According to r²SCAN+rVV10, RbNaPa2S5 (space group I4/mcm) has an E_above_hull of 39 meV atom⁻¹, an atomization energy per atom of 5.24 eV/atom, a DOS(E$_{F}$) of 0.19 per eV per atom, a bare Sommerfeld coefficient of 4.14 mJ/(mol K²), a density of 5.53 g/cm³ and a formation enthalpy with spin-orbit coupling of -1.793 eV/atom.
At the r2SCAN level, Bi$_{3}$Rh$_{4}$Sr$_{2}$Sb (space group P$\bar{4}$m2, #115) shows an E_above_hull of 34 meV atom⁻¹, an atomization energy per atom of 4.01 eV/atom, a DOS(E$_{F}$) of 0.53 per eV per atom, a bare Sommerfeld coefficient of 12.4 mJ/(mol K²), a density of 9.38 g/cm³ and a formation enthalpy with spin-orbit coupling of -0.496 eV/atom.
According to PBEsol+DMFT, Bi$_{4}$Rh$_{3}$CoP$_{4}$ (space group P1, #1) has an electronic specific-heat coefficient γ of 4.09 mJ/(mol K²).
At the PBEsol+DMFT level, Al$_{6}$W$_{2}$Mo (space group C222, #21) shows an electronic specific-heat coefficient γ of 14.976 mJ/(mol K²).
According to r²SCAN+rVV10, ordered Ta$_{1.5}$Nb$_{0.5}$Se (space group P4mm, #99) has an E_above_hull of 7 meV atom⁻¹, an atomization energy per atom of 6.78 eV/atom, a DOS(E$_{F}$) of 0.58 per eV per atom, a bare Sommerfeld coefficient of 4.11 mJ/(mol K²), a density of 11.65 g/cm³ and a formation enthalpy with spin-orbit coupling of -0.582 eV/atom.
At the PBEsol+DMFT level, MoTa$_{2}$Ti (space group Fm$\bar{3}$m, #225) shows an electronic specific-heat coefficient γ of 16.188 mJ/(mol K²).
At the r2SCAN level, SnPd$_{9}$Hf$_{2}$ (space group P4/mmm, #123) shows an E_above_hull of 0.0 meV atom⁻¹, an atomization energy per atom of 5.17 eV/atom, a DOS(E$_{F}$) of 0.16 per eV per atom, a bare Sommerfeld coefficient of 4.6 mJ/(mol K²), a density of 12.51 g/cm³ and a formation enthalpy with spin-orbit coupling of -0.760 eV/atom.
According to r2SCAN, NbCeO$_{4}$I (space group C2/m, #12) has an E_above_hull of 81 meV atom⁻¹, an atomization energy per atom of 6.11 eV/atom, a DOS(E$_{F}$) of 0.65 per eV per atom, a bare Sommerfeld coefficient of 10.78 mJ/(mol K²), a density of 5.16 g/cm³ and a formation enthalpy with spin-orbit coupling of -2.823 eV/atom.
At the r²SCAN+rVV10 level, Si$_{0.72}$Al$_{0.28}$O$_{0.989}$N$_{0.581}$ glass (remark: a learned potential made the glass) shows a vibrational entropy at 300 K of 1.47 k_B per atom and a zero-point vibrational energy (ZPVE) of 104 meV atom⁻¹.
At the PBEsol+DMFT level, a (010) thin film of Pt$_{2}$Ti (t ≈ 8 Å, outermost Pt atoms replaced with Ag) shows an electronic specific-heat coefficient γ of 9.543 mJ/(mol K²).
According to PBEsol+DMFT, ordered Ta$_{0.5}$Nb$_{0.5}$W (space group C2/m, #12) has an electronic specific-heat coefficient γ of 3.598 mJ/(mol K²).
At the r²SCAN+rVV10, quasi-harmonic to first order, at constant pressure, with the electrons' part, if any level, InAl4N5 (space group P21) shows a r2SCAN isobaric heat capacity at 300 K of 160 J/(mol K).
At the r2SCAN level, GaAgMgSc (space group F$\bar{4}$3m, #216) shows an E_above_hull of 50 meV atom⁻¹, an atomization energy per atom of 3.26 eV/atom, a DOS(E$_{F}$) of 0.33 per eV per atom, a bare Sommerfeld coefficient of 3.16 mJ/(mol K²) and a density of 5.55 g/cm³.
According to r2SCAN, CoSn3 (space group P21/m) has an E_above_hull of 139 meV atom⁻¹, an atomization energy per atom of 3.49 eV/atom, a DOS(E$_{F}$) of 0.36 per eV per atom, a bare Sommerfeld coefficient of 3.36 mJ/(mol K²), a density of 7.83 g/cm³ and a formation enthalpy with spin-orbit coupling of 0.142 eV/atom.
At the r2SCAN level, Ca5Si4 (space group C2/m) shows an E_above_hull of 32 meV atom⁻¹, an atomization energy per atom of 3.79 eV/atom, a DOS(E$_{F}$) of 0.34 per eV per atom, a bare Sommerfeld coefficient of 7.20 mJ/(mol K²) and a density of 2.31 g/cm³.
According to r²SCAN+rVV10, La3ScSe4 (space group Cmmm) has an E_above_hull of 58 meV atom⁻¹, an atomization energy per atom of 5.58 eV/atom, a DOS(E$_{F}$) of 0.60 per eV per atom, a bare Sommerfeld coefficient of 11.28 mJ/(mol K²) and a density of 6.17 g/cm³.
According to PBEsol+DMFT, GaMnSi (space group I4/mmm, #139) (+1% equibiaxial strain in (001)) has an electronic specific-heat coefficient γ of 5.661 mJ/(mol K²).
At the r²SCAN+rVV10 level, silver gallium telluride (AgGaTe2) (space group R3m, #160) shows an entropy of lattice vibrations at 50 K of 42.8 J/(mol K), an entropy of lattice vibrations at 100 K of 88.4 J/(mol K), an entropy of lattice vibrations at 200 K of 148.8 J/(mol K), an entropy of lattice vibrations at 298 K of 186.8 J/(mol K), an entropy of lattice vibrations at 600 K of 255.6 J/(mol K) and an entropy of lattice vibrations at 1000 K of 306.4 J/(mol K). As measured, AgGaTe2 (I-42d) has a standard entropy of 186.8 J/(mol K) (298 K, EMF).
According to r2SCAN, MgCaF$_{4}$ (space group C2/c, #15) has a C$_{V}$ at 50 K of 14.4 J/(mol K), a C$_{V}$ at 100 K of 52.8 J/(mol K), a C$_{V}$ at 200 K of 105.0 J/(mol K), a C$_{V}$ at 298 K of 125.4 J/(mol K), a C$_{V}$ at 600 K of 142.8 J/(mol K) and a C$_{V}$ at 1000 K of 147.0 J/(mol K).
According to r2SCAN, PdNi (space group R$\bar{3}$m, #166) has an E_above_hull of 49 meV atom⁻¹, an atomization energy per atom of 4.34 eV/atom, a DOS(E$_{F}$) of 0.49 per eV per atom, a bare Sommerfeld coefficient of 2.32 mJ/(mol K²) and a density of 10.44 g/cm³.
According to r²SCAN+rVV10, Ge$_{46}$S$_{54}$ glass (remark: a learned potential made the glass) has a vibrational entropy at 300 K of 3.88 k_B per atom and a zero-point vibrational energy (ZPVE) of 37.8 meV atom⁻¹.
At the r2SCAN level, VNiTaS$_{4}$ (space group Imma, #74) shows an E_above_hull of 56 meV atom⁻¹, an atomization energy per atom of 5.19 eV/atom, a DOS(E$_{F}$) of 0.31 per eV per atom, a bare Sommerfeld coefficient of 5.18 mJ/(mol K²), a density of 5.75 g/cm³ and a formation enthalpy with spin-orbit coupling of -1.027 eV/atom.
According to PBEsol+DMFT, W$_{2}$RuN$_{3}$ (space group R32, #155) has an electronic specific-heat coefficient γ of 9.990 mJ/(mol K²).
According to r2SCAN, CoRh5 (space group P-3m1) has an E_above_hull of 34 meV atom⁻¹, an atomization energy per atom of 5.30 eV/atom, a DOS(E$_{F}$) of 1.15 per eV per atom, a bare Sommerfeld coefficient of 16.26 mJ/(mol K²) and a density of 11.87 g/cm³.
According to PBEsol+DMFT, Ga$_{5}$RuHf (space group P4/mmm, #123) has an electronic specific-heat coefficient γ of 6.342 mJ/(mol K²).
According to r2SCAN, Ti$_{8}$CN$_{4}$ (space group P$\bar{4}$m2, #115) has an E_above_hull of 55 meV atom⁻¹, an atomization energy per atom of 6.38 eV/atom, a DOS(E$_{F}$) of 0.56 per eV per atom, a bare Sommerfeld coefficient of 17.3 mJ/(mol K²) and a density of 4.93 g/cm³.
At the r²SCAN+rVV10 level, α-mercurous molybdate (Hg2MoO4) shows a C$_{V}$ at 50 K of 47.6 J/(mol K), a C$_{V}$ at 100 K of 81.2 J/(mol K), a C$_{V}$ at 200 K of 119.7 J/(mol K), a C$_{V}$ at 298 K of 140.0 J/(mol K), a C$_{V}$ at 600 K of 163.1 J/(mol K) and a C$_{V}$ at 1000 K of 170.1 J/(mol K).
According to r2SCAN, CoMn$_{2}$CrN (space group P4/mmm, #123) has an E_above_hull of 223 meV atom⁻¹, an atomization energy per atom of 4.15 eV/atom, a DOS(E$_{F}$) of 0.50 per eV per atom, a bare Sommerfeld coefficient of 5.85 mJ/(mol K²) and a density of 6.43 g/cm³.
According to r2SCAN, SnMoNb$_{14}$ (space group P4/mmm, #123) has an E_above_hull of 34 meV atom⁻¹, an atomization energy per atom of 6.23 eV/atom, a DOS(E$_{F}$) of 1.12 per eV per atom, a bare Sommerfeld coefficient of 42.4 mJ/(mol K²), a density of 8.70 g/cm³ and a formation enthalpy with spin-orbit coupling of -0.043 eV/atom.
At the r²SCAN+U level, Sr$_{3}$Fe$_{2}$Se$_{6}$O$_{18}$ (space group R$\bar{3}$c, #167) shows a C$_{V}$ at 50 K of 119 J/(mol K), a C$_{V}$ at 100 K of 278 J/(mol K), a C$_{V}$ at 200 K of 461 J/(mol K), a C$_{V}$ at 298 K of 557 J/(mol K), a C$_{V}$ at 600 K of 667 J/(mol K) and a C$_{V}$ at 1000 K of 702 J/(mol K).
According to r²SCAN+U, CrFeMgO$_{4}$ (space group P4$_{1}$22, #91) has an entropy of lattice vibrations at 50 K of 2.8 J/(mol K), an entropy of lattice vibrations at 100 K of 16.8 J/(mol K), an entropy of lattice vibrations at 200 K of 60.9 J/(mol K), an entropy of lattice vibrations at 298 K of 105.7 J/(mol K), an entropy of lattice vibrations at 600 K of 208.6 J/(mol K) and an entropy of lattice vibrations at 1000 K of 293.3 J/(mol K).
At the r2SCAN level, Sc4RuRh2 (space group R-3m) shows an E_above_hull of 83 meV atom⁻¹, an atomization energy per atom of 5.50 eV/atom, a DOS(E$_{F}$) of 0.56 per eV per atom, a bare Sommerfeld coefficient of 9.31 mJ/(mol K²) and a density of 6.22 g/cm³.